DFT results

We ran hybrid DFT (HSE06) on RhHf (#221) and found that its unit cell volume is 34.52 Å³ and its number of atoms in the cell is 2.

When Al4ZnAg3Sr2 (#115) is calculated with DFT (r2SCAN), the unit cell volume is 217.0 Å³ and the number of formula units Z is 1.

When Fe3GaSi2 (P-3m1) is calculated with DFT (r2SCAN), the unit cell volume is 63.60 Å³, the number of formula units Z is 1 and the volume per atom is 10.60 Å³.

When Ca3Bi3As2PSe3 (Cm) is calculated with DFT (r2SCAN), the unit cell volume is 644.0 Å³ and the number of atoms in the cell is 24.

We ran optB88-vdW on GeSSe (#156) and found that its unit cell volume (3 atoms) is 66.29 Å³.

We ran HSEsol on Ge2Sn3 (#160) and found that its unit cell volume (hexagonal axes) is 874.5 Å³, its number of atoms in the cell is 30 and its volume per atom is 29.15 Å³.

We ran r2SCAN+U on Pt2CrTiO6 (P31m) and found that its unit cell volume (Z = 6) is 655.8 Å³.

We ran DFT-PBEsol on MoW2ZrC4 (#12) and found that its unit cell volume (Z = 2) is 172.6 Å³ and its volume per atom is 10.79 Å³.